Q: What does r²SCAN give for triclinic Al2ZnSe3S (No. 1) (remark: signs depend on the cell's orientation)?
A: The second-order nonlinear coefficient d11 is -0.23 pm/V, the second-order nonlinear coefficient d16 is 0.21 pm/V, the second-order nonlinear coefficient d13 is 0.17 pm/V and the second-order nonlinear coefficient d12 is -0.12 pm/V.

Q: What does r²SCAN give for orthorhombic AlInSe3 (No. 36) (remark: signs depend on the cell's orientation)?
A: The second-order nonlinear coefficient d33 is 12.2 pm/V, the second-order nonlinear coefficient d32 is 11.3 pm/V and the second-order nonlinear coefficient d31 is 6.20 pm/V.

Task: estimate the r²SCAN result for rhombohedral SiP2S6 (No. 146) (remark: signs depend on the cell's orientation).
Answer: second-order nonlinear coefficient d22 -15.9 pm/V, second-order nonlinear coefficient d33 -5.84 pm/V, second-order nonlinear coefficient d31 0.44 pm/V and second-order nonlinear coefficient d11 0.35 pm/V

Q: What does r²SCAN give for monoclinic Cd2MgO3 (No. 9) (remark: signs depend on the cell's orientation)?
A: The second-order nonlinear coefficient d33 is -29.0 pm/V, the second-order nonlinear coefficient d12 is -15.5 pm/V, the second-order nonlinear coefficient d11 is 14.0 pm/V, the second-order nonlinear coefficient d31 is 9.90 pm/V, the second-order nonlinear coefficient d32 is 9.59 pm/V and the second-order nonlinear coefficient d13 is -1.44 pm/V.

Q: What does r²SCAN give for orthorhombic SrK4Si3O9 (No. 40) (remark: signs depend on the cell's orientation)?
A: The second-order nonlinear coefficient d33 is -0.18 pm/V, the second-order nonlinear coefficient d32 is -0.16 pm/V and the second-order nonlinear coefficient d31 is 0.09 pm/V.

Q: What does r²SCAN give for rhombohedral ScAgTe2 (No. 160) (remark: signs depend on the cell's orientation)?
A: The second-order nonlinear coefficient d33 is -37.9 pm/V, the second-order nonlinear coefficient d31 is -16.6 pm/V and the second-order nonlinear coefficient d22 is 13.8 pm/V.

Q: What does r²SCAN give for rhombohedral BiNb3P6O24 (No. 146) (remark: signs depend on the cell's orientation)?
A: The second-order nonlinear coefficient d33 is -2.06 pm/V, the second-order nonlinear coefficient d11 is 1.28 pm/V, the second-order nonlinear coefficient d22 is 1.22 pm/V and the second-order nonlinear coefficient d31 is 0.84 pm/V.

Task: estimate the r²SCAN result for AgNO3 (R3c) (remark: signs depend on the cell's orientation).
Answer: second-order nonlinear coefficient d22 -10.1 pm/V, second-order nonlinear coefficient d31 7.42 pm/V and second-order nonlinear coefficient d33 3.99 pm/V

Q: What does r²SCAN give for orthorhombic Be2CdSe3 (No. 43) (remark: signs depend on the cell's orientation)?
A: The second-order nonlinear coefficient d32 is 10.6 pm/V, the second-order nonlinear coefficient d31 is -10.5 pm/V and the second-order nonlinear coefficient d33 is 0.53 pm/V.

Q: What does r²SCAN give for tetragonal AlGa2Sb3 (No. 119) (remark: signs depend on the cell's orientation)?
A: The second-order nonlinear coefficient d31 is 196 pm/V.

Task: estimate the r²SCAN result for CdGaAsS (R3m) (remark: signs depend on the cell's orientation).
Answer: second-order nonlinear coefficient d33 -52.7 pm/V, second-order nonlinear coefficient d22 47.8 pm/V and second-order nonlinear coefficient d31 25.8 pm/V

Task: estimate the r²SCAN result for monoclinic Tl4SiS4 (No. 9) (remark: signs depend on the cell's orientation).
Answer: second-order nonlinear coefficient d11 17.4 pm/V, second-order nonlinear coefficient d32 11.7 pm/V, second-order nonlinear coefficient d31 5.22 pm/V, second-order nonlinear coefficient d33 -3.11 pm/V, second-order nonlinear coefficient d13 1.79 pm/V and second-order nonlinear coefficient d12 0.40 pm/V